Computed values

* GaAl2As3 (P3m1, trigonal): SevenNet-0 (machine-learned potential) unit cell volume 141.6 Å³, number of atoms in the cell 6, volume per atom 23.59 Å³
* ordered Ga0.5Al0.5Sb (R3m, rhombohedral): GGA-PBEsol unit cell volume (hexagonal axes) 347.7 Å³, number of atoms in the cell 12
* RbFeO2 (Fd-3m, cubic): r²SCAN cell volume 598.1 Å³, number of formula units Z 8
* ZrTiCu (Cmmm, orthorhombic): r²SCAN unit cell volume 207.7 Å³, number of atoms in the cell 12
* Mn2WO7 (P2_1, monoclinic): r2SCAN+U+rVV10 volume of the unit cell 807.2 Å³, number of formula units Z 8
* CuO (P3m1, trigonal): r²SCAN cell volume (10 atoms) 111.7 Å³
* double perovskite Ca2AlNbO6: PBE0 volume of the unit cell (20 atoms) 220.4 Å³, volume per atom 11.02 Å³
* NiNb4Se8 (P6_3/mmc, hexagonal): r²SCAN unit cell volume 530.4 Å³, number of atoms in the cell 26
* RhCu5 (Cmmm, orthorhombic): PET-MAD-S 1.6 (machine-learned potential) unit-cell volume (12 atoms) 143.4 Å³
* GeS2 (P4_2/nmc, tetragonal): PET-MAD-S 1.6+D3(BJ) (machine-learned potential) unit cell volume 134.3 Å³, number of atoms in the cell 6, volume per atom 22.38 Å³
* MgSn2As2 (Cmc2_1, orthorhombic): PET-MAD-S 1.6 (machine-learned potential) unit-cell volume 498.7 Å³, number of formula units Z 4
* SrCu2O2 (I4_1/amd, tetragonal): GGA-PBEsol unit-cell volume 285.2 Å³, number of atoms in the cell 20
* CuMoSe4 (P-1, triclinic): HSE unit cell volume 247.8 Å³, number of atoms in the cell 12, volume per atom 20.65 Å³
* tetragonal PtO: r²SCAN unit-cell volume (Z = 2) 51.53 Å³
* LaCu3Pt2 (P6/mmm, hexagonal): r²SCAN unit-cell volume 101.1 Å³, number of formula units Z 1
* TbFe2C2 (I4/mmm, tetragonal): r²SCAN unit cell volume 112.0 Å³, number of atoms in the cell 10, volume per atom 11.20 Å³
* BaMg2Cu2 (I4/mmm, tetragonal): HSE unit-cell volume 245.3 Å³, number of atoms in the cell 10
* WTi2Ru5 (Fmm2, orthorhombic): HSE (remark: doubtful: it relaxed to a cell whose proportions differ from the given one's by over 8%) cell volume V (32 atoms) 454.6 Å³
* LaSi6 (Cmcm, orthorhombic): GGA-PBE cell volume (Z = 4) 526.4 Å³, volume per atom 18.80 Å³
* Ag2ZnGa (Fm-3m): r²SCAN unit cell volume (16 atoms) 257.8 Å³
* Sr2InVO6 (P4/mmm, tetragonal): MACE-MPA-0 (machine-learned potential) conventional cell volume 133.4 Å³, number of formula units Z 1
* La3ScO6 (P3m1, trigonal): SevenNet-0 (machine-learned potential) cell volume (10 atoms) 153.1 Å³
* CaCo2Si2 (I4/mmm): rVV10 unit cell volume 151.6 Å³, number of formula units Z 2, volume per atom 15.16 Å³
* Fe2TeO6 (P42/mnm): r²SCAN unit-cell volume 193.5 Å³, number of atoms in the cell 18